Simulation summary

## Sr3GeSe4 (Pmm2)
r²SCAN and r²SCAN+rVV10 results
remark: signs depend on the cell's orientation
Pockels coefficient (r51): 80.3 pm/V
Pockels coefficient (r42): 15.1 pm/V
Pockels coefficient (r33): 7.58 pm/V
Pockels coefficient (r13): 6.51 pm/V
Pockels coefficient (r23): 0.57 pm/V

## LiAsSe2 (Cc)
DFT (r2SCAN) results
remark: signs depend on the cell's orientation
Pockels coefficient (r33): -17.6 pm/V
Pockels coefficient (r23): 8.84 pm/V
Pockels coefficient (r31): 8.31 pm/V
Pockels coefficient (r51): -7.65 pm/V
Pockels coefficient (r53): 7.60 pm/V
Pockels coefficient (r13): -5.61 pm/V

## orthorhombic phosphenic fluoride (P2_12_12_1)
r²SCAN and r²SCAN+rVV10 results
remark: signs depend on the cell's orientation
Pockels coefficient (r41): 0.47 pm/V
Pockels coefficient (r63): 0.45 pm/V
Pockels coefficient (r52): 0.39 pm/V

## trigonal Ba1 Nb1 S6 Ta1 (P3)
r²SCAN and r²SCAN+rVV10 results
remark: signs depend on the cell's orientation
Pockels coefficient (r33): 12.6 pm/V
Pockels coefficient (r11): -3.08 pm/V
Pockels coefficient (r51): 0.86 pm/V
Pockels coefficient (r13): -0.71 pm/V
Pockels coefficient (r22): -0.33 pm/V
Pockels coefficient (r41): -0.17 pm/V

## orthorhombic Cl1 O4 Pb1 Re1 (Pmn2_1)
DFT (r2SCAN) results
remark: signs depend on the cell's orientation
Pockels coefficient (r51): 10.1 pm/V
Pockels coefficient (r33): 6.55 pm/V
Pockels coefficient (r42): 2.68 pm/V
Pockels coefficient (r23): 2.37 pm/V
Pockels coefficient (r13): 1.47 pm/V

## MgZr(SO4)3 (R3c)
DFT (r2SCAN) results
remark: signs depend on the cell's orientation
Pockels coefficient (r13): -2.19 pm/V
Pockels coefficient (r22): -1.59 pm/V
Pockels coefficient (r33): 1.58 pm/V
Pockels coefficient (r51): -0.59 pm/V

## monoclinic Ba3 Ge4 O14 Sc2 (C2)
DFT (r2SCAN) results
remark: signs depend on the cell's orientation
Pockels coefficient (r41): -0.40 pm/V
Pockels coefficient (r61): 0.40 pm/V

## rhombohedral Bi2 S1 Te2 (R3m)
r²SCAN and r²SCAN+rVV10 results
remark: signs depend on the cell's orientation
Pockels coefficient (r33): -9.90 pm/V
Pockels coefficient (r22): 2.60 pm/V
Pockels coefficient (r51): -2.57 pm/V
Pockels coefficient (r13): -0.92 pm/V

## orthorhombic magnesium tantalate (Pmn2_1)
DFT (r2SCAN) results
remark: signs depend on the cell's orientation
Pockels coefficient (r33): -16.1 pm/V
Pockels coefficient (r42): -8.21 pm/V
Pockels coefficient (r23): -3.82 pm/V
Pockels coefficient (r51): 1.05 pm/V
Pockels coefficient (r13): 0.12 pm/V

## Ba(AsF6)2 (P1)
r²SCAN and r²SCAN+rVV10 results
remark: signs depend on the cell's orientation
Pockels coefficient (r63): 0.17 pm/V
Pockels coefficient (r43): -0.10 pm/V
Pockels coefficient (r13): 0.08 pm/V
Pockels coefficient (r23): -0.07 pm/V
Pockels coefficient (r21): 0.05 pm/V
Pockels coefficient (r31): 0.05 pm/V

## monoclinic K1 La1 S4 Si1 (P2_1)
r²SCAN and r²SCAN+rVV10 results
remark: signs depend on the cell's orientation
Pockels coefficient (r41): 0.11 pm/V
Pockels coefficient (r63): -0.03 pm/V

## monoclinic Ca2 O6 Sb1 Y1 (Pc)
DFT (r2SCAN) results
remark: signs depend on the cell's orientation
Pockels coefficient (r51): 0.80 pm/V
Pockels coefficient (r62): 0.56 pm/V
Pockels coefficient (r53): 0.39 pm/V
Pockels coefficient (r33): -0.12 pm/V

## hexagonal In4 S1 Se3 (P6_3mc)
r²SCAN and r²SCAN+rVV10 results
remark: signs depend on the cell's orientation
Pockels coefficient (r13): 0.35 pm/V
Pockels coefficient (r51): 0.34 pm/V
Pockels coefficient (r33): -0.10 pm/V

## rhombohedral Al1 Cu1 P2 S6 (R3)
r²SCAN and r²SCAN+rVV10 results
remark: signs depend on the cell's orientation
Pockels coefficient (r33): 1.73 pm/V
Pockels coefficient (r22): 0.38 pm/V
Pockels coefficient (r11): -0.21 pm/V
Pockels coefficient (r51): -0.14 pm/V
Pockels coefficient (r13): -0.13 pm/V
Pockels coefficient (r41): -0.02 pm/V

## monoclinic F3 In1 Sn1 (Cm)
r²SCAN and r²SCAN+rVV10 results
remark: signs depend on the cell's orientation
Pockels coefficient (r21): -3.75 pm/V
Pockels coefficient (r33): 3.25 pm/V
Pockels coefficient (r53): -2.53 pm/V
Pockels coefficient (r51): -1.90 pm/V